With r²SCAN, we obtain for Ni3Ir (space group #166) a Fermi-level density of states g(EF) in the presence of SOC of 1.23 per eV per atom and a cohesive energy with SOC of 4.97 eV/atom.
Calculations on Mg8In2Sn (space group C2/m) with r²SCAN yield a Fermi-level density of states g(EF) in the presence of SOC of 0.38 per eV per atom.
Calculations on Ba2Au4In2Al (space group I4/mmm) with r²SCAN yield a Fermi-level density of states g(EF) in the presence of SOC of 0.42 per eV per atom.
With r²SCAN, we obtain for LaNiAuSn2 (space group #129) a Fermi-level density of states g(EF) in the presence of SOC of 0.38 per eV per atom.
Calculations on Ni2BiTe (space group #57) with r²SCAN yield a Fermi-level density of states g(EF) in the presence of SOC of 0.55 per eV per atom.
Calculations on Pa4VO10 (space group #166) with r²SCAN yield a Fermi-level density of states g(EF) in the presence of SOC of 0.74 per eV per atom.
Calculations on Pt3Se4 (space group Fd-3m) with r²SCAN yield a Fermi-level density of states g(EF) in the presence of SOC of 0.28 per eV per atom.
With r²SCAN, we obtain for SnCN2 (space group #194) a Fermi-level density of states g(EF) in the presence of SOC of 0.03 per eV per atom.
Calculations on Ba4In6Bi7 (space group #229) with r2SCAN+rVV10 yield a Fermi-level density of states g(EF) in the presence of SOC of 0.30 per eV per atom.
Calculations on NiSbP (space group P213) with r²SCAN yield a Fermi-level density of states g(EF) in the presence of SOC of 0.24 per eV per atom.
With r²SCAN, we obtain for Cr2Pd5Pt5 (space group #12) a Fermi-level density of states g(EF) in the presence of SOC of 1.22 per eV per atom.
Calculations on Bi3Te4 (space group Cmmm) with r2SCAN+rVV10 yield a Fermi-level density of states g(EF) in the presence of SOC of 0.35 per eV per atom.
Calculations on La3Ni2Sn7 (space group #65) with r²SCAN yield a Fermi-level density of states g(EF) in the presence of SOC of 0.34 per eV per atom.
With r²SCAN, we obtain for Ba2Pd4Sn3Sb (space group P-4m2) a Fermi-level density of states g(EF) in the presence of SOC of 0.53 per eV per atom.
With r2SCAN+rVV10, we obtain for BaSn2P2 (space group #166) a Fermi-level density of states g(EF) in the presence of SOC of 0.014 per eV per atom.
With r²SCAN, we obtain for Y3C2Sb (space group #194) a Fermi-level density of states g(EF) in the presence of SOC of 0.54 per eV per atom.
Calculations on Hf5NiRu4 (space group #123) with r²SCAN yield a Fermi-level density of states g(EF) in the presence of SOC of 0.31 per eV per atom and a cohesive energy with SOC of 6.67 eV/atom.
With r²SCAN, we obtain for HoNi4Au (space group #216) (remark: 4f levels left out) a Fermi-level density of states g(EF) in the presence of SOC of 0.86 per eV per atom.
With r²SCAN, we obtain for Ag6AuGe (space group Amm2) a Fermi-level density of states g(EF) in the presence of SOC of 0.28 per eV per atom.
Calculations on Am2PN4 (space group #62) with r²SCAN yield a Fermi-level density of states g(EF) in the presence of SOC of 0.64 per eV per atom.
Calculations on Hf4GeSb7 (space group #6) with r²SCAN yield a Fermi-level density of states g(EF) in the presence of SOC of 0.29 per eV per atom.
With r²SCAN, we obtain for Ta2PtC (space group #166) a Fermi-level density of states g(EF) in the presence of SOC of 0.60 per eV per atom and a cohesive energy with SOC of 7.60 eV/atom.
Calculations on BaCa3Pt (space group #31) with r2SCAN+rVV10 yield a Fermi-level density of states g(EF) in the presence of SOC of 0.64 per eV per atom.
With r²SCAN, we obtain for ScHfCo (space group #12) a Fermi-level density of states g(EF) in the presence of SOC of 0.71 per eV per atom and a cohesive energy with SOC of 5.05 eV/atom.